According to r2SCAN, KZn₄As₂P (P4/mmm, no. 123) has a m_h* (ab plane) of 0.38 m_e and a m_h* (∥ c) of 20 m_e. At the r2SCAN level, Bi₄V₂O₁₁ (P2₁/c, no. 14) shows a hole effective mass along a direction 9° from [10−1] of 3.9 m_e, a hole effective mass at 20° from the normal to the ab plane of 7.1 m_e and a m_h* (∥ b) of 23 m_e. According to r2SCAN, SrLuGe₄N₇ (P6₃mc, no. 186) has a m_h* (ab plane) of 5.3 m_e and a m_h* (∥ c) of 1.1 m_e. At the r²SCAN+rVV10 level, K3LaU2S6 (C2/m) shows a hole effective mass along a of 1.7 m_e, a m_h* (∥ b) of 1.7 m_e and an effective mass of holes along c* of 42 m_e. According to r²SCAN+U+rVV10, K2VBr5 (C2) has a hole effective mass at 25° from the normal to the ab plane of 8.2 m_e and a m_h* (∥ b) of 25 m_e. According to r²SCAN+rVV10, CsScSe₄ (P4/nbm, no. 125) has a m_h* (ab plane) of 0.30 m_e. According to r2SCAN, NaYb2F7 (Cmm2) has a m_h* (∥ c) of 5.8 m_e. According to r²SCAN+U, Mn₂PaNbO₈ (P1, no. 1) has a hole effective mass along a direction 13° from [1−10] of 1.7 m_e, a hole effective mass along a direction 17° from [110] of 4.2 m_e and a hole effective mass at 8° from the normal to the ab plane of 9.7 m_e. According to r²SCAN+rVV10, AgBi₂O₃F (P2₁/m, no. 11) has an effective mass of holes along c* of 0.59 m_e, a m_h* (∥ b) of 1.8 m_e and a hole effective mass along a of 3.8 m_e. At the r²SCAN+rVV10 level, C₁₂H₁₄N₆O (Cc, no. 9) shows a m_h* (9° from c) of 7.3 m_e, a m* of holes at 9° from the normal to (100) of 23 m_e and a m_h* (∥ b) of 24 m_e. At the r²SCAN+U level, CsPbMoF₆ (Imma, no. 74) shows a hole effective mass along a of 4.5 m_e, a m_h* (∥ c) of 5.9 m_e and a m_h* (∥ b) of 7.8 m_e. According to r²SCAN+rVV10, Rb₂YNpTe₄ (P2/m, no. 10) has a hole effective mass at 10 degrees from the crystallographic a direction of 0.66 m_e, a m_h* (∥ b) of 1.7 m_e and a hole effective mass at 10° from the normal to the ab plane of 3.5 m_e. At the r²SCAN+rVV10 level, C₈H₂₄FeN₂Se₁₀Sn₄ (I-4, no. 82) shows a m_h* (ab plane) of 2.0 m_e and a m_h* (∥ c) of 12 m_e. According to r²SCAN+rVV10, RbTl2BrF2 (P21/m) has a m* of holes at 16° from the normal to (100) of 0.81 m_e, a m_h* (∥ b) of 1.6 m_e and a m_h* (16° from c) of 2.0 m_e. At the r²SCAN+rVV10 level, CsLuUS₅ (Cmcm, no. 63) shows a hole effective mass along a of 1.2 m_e. According to r2SCAN, RbScTi₂O₆ (C2/c, no. 15) has a m* of holes at 6° from the normal to (100) of 2.7 m_e, a m_h* (∥ b) of 7.5 m_e and a m_h* (6° from c) of 10 m_e. At the r2SCAN level, Na₂Zn₂TeO₆ (C2/m, no. 12) shows a m_h* (∥ b) of 1.7 m_e, a m* of holes at 16° from the normal to (100) of 5.4 m_e and a m_h* (16° from c) of 18 m_e. At the r²SCAN+rVV10 level, Ca₂SnS₄ (Cmmm, no. 65) shows a m_h* (∥ c) of 0.36 m_e, a hole effective mass along a of 1.2 m_e and a m_h* (∥ b) of 2.3 m_e. At the r2SCAN level, LiBaYO3 (Cmcm) shows a hole effective mass along a of 1.9 m_e, a m_h* (∥ b) of 2.4 m_e and a m_h* (∥ c) of 3.7 m_e. At the r2SCAN level, LiTaTeO₆ (R3, no. 146) shows a m_h* (ab plane) of 4.9 m_e and a m_h* (∥ c) of 2.9 m_e. According to r²SCAN+rVV10, RbCaNbS₄ (P2₁/m, no. 11) has a m_h* (∥ b) of 0.60 m_e, a hole effective mass at 3 degrees from the crystallographic a direction of 5.1 m_e and a hole effective mass at 3° from the normal to the ab plane of 12 m_e. According to r²SCAN+rVV10, C₂₆H₂₆BrN₃O₃ (P1, no. 1) has a hole effective mass at 8 degrees from the crystallographic a direction of 10 m_e, a hole effective mass along a direction 15° from [1−1−1] of 27 m_e and a hole effective mass along a direction 19° from [01−1] of 41 m_e. At the r²SCAN+rVV10 level, Au₂GeS₃ (Cmc2₁, no. 36) shows a m_h* (∥ c) of 0.41 m_e, a hole effective mass along a of 0.67 m_e and a m_h* (∥ b) of 1.3 m_e. At the r²SCAN+U level, Sr2FeO3 (Immm) shows a m_h* (∥ b) of 0.67 m_e and a m_h* (∥ c) of 6.0 m_e.